{"formula": "AsP", "case": "substitutional Ge on the As site (Ge_As) in a sheet, x_Ge = 6.25%", "xc": "HSEsol", "calculated gap between the highest occupied and lowest unoccupied levels [eV]": 1.212, "total magnetization of the cell [Bohr magnetons]": 1, "highest spin magnetic moment among all atomic sites [Bohr magnetons]": 0.209}
{"formula": "In8TeS2Se5", "sg": "P3m1", "xc": "optB88-vdW", "calculated gap between the highest occupied and lowest unoccupied levels [eV]": 0.177}
{"formula": "15R-silicon carbide", "case": "substitutional Ru on the Si site (Ru_Si) (site 2 of 5), 1 of 20 replaced", "xc": "OFR2", "calculated gap between the highest occupied and lowest unoccupied levels [eV]": 0.466}
{"formula": "Ga4N2PAs", "sg": "Amm2", "xc": "HSE06 hybrid DFT", "calculated gap between the highest occupied and lowest unoccupied levels [eV]": 0.044}
{"formula": "LaTaN2O", "sg": "Pbcm", "case": "neutral La vacancy, 40-atom cell", "xc": "PBE0", "remark": "doubtful: the k-mesh, or the interpolation on it, may be too coarse", "calculated gap between the highest occupied and lowest unoccupied levels [eV]": 0.920}
{"formula": "Pb6SnSe4Te3", "sg": "Cm", "case": "neutral Se-on-Pb antisite (site 4 of 6), 42-atom cell", "xc": "DFT-LDA", "remark": "doubtful: the moment doesn't fit the electron count, so bands are partly filled on this k-mesh", "calculated gap between the highest occupied and lowest unoccupied levels [eV]": 0.000}
{"formula": "antifluorite Li2S", "sg": "Fm-3m", "case": "neutral H interstitial, 48-atom cell", "xc": "HSE06@PBE", "calculated gap between the highest occupied and lowest unoccupied levels [eV]": 1.904, "total magnetization of the cell [Bohr magnetons]": 1, "highest spin magnetic moment among all atomic sites [Bohr magnetons]": 0.189}
{"formula": "Ge11Si", "sg": "C2", "xc": "DFT-LDA", "calculated gap between the highest occupied and lowest unoccupied levels [eV]": 0.081}
{"formula": "InGaAl3N5", "sg": "Cm", "case": "substitutional C on the N site (C_N) (next to 2 Al, 1 Ga and 1 In), 1 of 15 replaced", "xc": "HSE06 hybrid DFT", "remark": "doubtful", "calculated gap between the highest occupied and lowest unoccupied levels [eV]": 1.144}
{"formula": "Cs4BeP2", "sg": "R-3m", "case": "neutral Be vacancy, 28-atom cell", "xc": "DD-RSH-CAM", "calculated gap between the highest occupied and lowest unoccupied levels [eV]": 1.363}
{"formula": "beta-MgMoO4", "sg": "C2/m", "case": "Cu substituting for Mo (site 1 of 2), 1 in 4", "xc": "HSE06 hybrid DFT", "calculated gap between the highest occupied and lowest unoccupied levels [eV]": 1.629, "total magnetization of the cell [Bohr magnetons]": 3, "highest spin magnetic moment among all atomic sites [Bohr magnetons]": 0.932}
{"formula": "Han purple", "sg": "I4/mmm", "case": "neutral Cu-on-Si antisite (Cu_Si), 40 atoms per supercell", "xc": "HSE06 hybrid DFT", "calculated gap between the highest occupied and lowest unoccupied levels [eV]": 1.495, "total magnetization of the cell [Bohr magnetons]": 3, "highest spin magnetic moment among all atomic sites [Bohr magnetons]": 0.781}
{"formula": "InGa3As4", "sg": "Pm", "case": "substitutional Al on the Ga site (Al_Ga) (site 1 of 3), 1 of 12 replaced", "xc": "DFT (PBEsol)", "calculated gap between the highest occupied and lowest unoccupied levels [eV]": 0.089}
{"formula": "GdFeO3-type YTiO3", "case": "substitutional W on the Ti site (W_Ti), 1 of 8 replaced", "xc": "WC", "calculated gap between the highest occupied and lowest unoccupied levels [eV]": 0.000}
{"formula": "Ga5As4Sb", "sg": "I-4m2", "xc": "DFT (PBEsol)", "calculated gap between the highest occupied and lowest unoccupied levels [eV]": 0.112}
{"formula": "Cd3Hg3SeTe5", "sg": "P3m1", "case": "Zn substituting for Hg (next to 1 Se and 3 Te), 16.7% Zn", "xc": "DFT (PBEsol)", "calculated gap between the highest occupied and lowest unoccupied levels [eV]": 0.000}
{"formula": "Cd2GeAs4", "sg": "Pnma", "case": "Bi substituting for As (3-fold site), 1 in 16", "xc": "DFT (PBEsol)", "remark": "doubtful: the k-points may have missed a band edge, or a crossing of bands", "calculated gap between the highest occupied and lowest unoccupied levels [eV]": 0.168}
{"formula": "β-beryllium oxide", "case": "substitutional Fe on the Be site (Fe_Be), 1 of 16 replaced", "xc": "DSH", "calculated gap between the highest occupied and lowest unoccupied levels [eV]": 7.491, "total magnetization of the cell [Bohr magnetons]": 4, "highest spin magnetic moment among all atomic sites [Bohr magnetons]": 3.705}
{"formula": "CrPO4F", "sg": "C2/c", "xc": "HSE06 hybrid DFT", "calculated gap between the highest occupied and lowest unoccupied levels [eV]": 1.308, "highest spin magnetic moment among all atomic sites [Bohr magnetons]": 2.043}
{"formula": "B20 ruthenium monosilicide", "case": "substitutional Pd on the Si site (Pd_Si), 1 of 16 replaced", "xc": "HSE12s", "calculated gap between the highest occupied and lowest unoccupied levels [eV]": 0.077}
{"formula": "Ga2AlN3", "sg": "P-4m2", "case": "neutral N vacancy (site 2 of 3), 48-atom cell", "xc": "HSE06 hybrid DFT", "calculated gap between the highest occupied and lowest unoccupied levels [eV]": 0.000}